DFT results

hexagonal H$_{2}$Si$_{2}$O$_{3}$ [P6mm] by r2SCAN, static, by perturbation theory => powder average of the second-order non-linear coefficient d at zero frequency 0.63 pm/V, maximum static SHG coefficient for parallel polarizations 0.80 pm/V
trigonal KBe(CO$_{3}$)F [P3] by r2SCAN, static, by perturbation theory => powder average of the second-order non-linear coefficient d at zero frequency 0.78 pm/V, maximum static SHG coefficient for parallel polarizations 1.12 pm/V
monoclinic NbOCl$_{2}$ [C2] by r2SCAN, static, by perturbation theory => powder average of the second-order non-linear coefficient d at zero frequency 10.32 pm/V, maximum static SHG coefficient for parallel polarizations 24.95 pm/V
hexagonal SrAuH [P$\bar{6}$m2] by r2SCAN, static, by perturbation theory => powder average of the second-order non-linear coefficient d at zero frequency 8.14 pm/V, maximum static SHG coefficient for parallel polarizations 11.79 pm/V
KAgNb2O6 [R3] by r2SCAN, static, by perturbation theory => powder average of the second-order non-linear coefficient d at zero frequency 15.59 pm/V, maximum static SHG coefficient for parallel polarizations 20.32 pm/V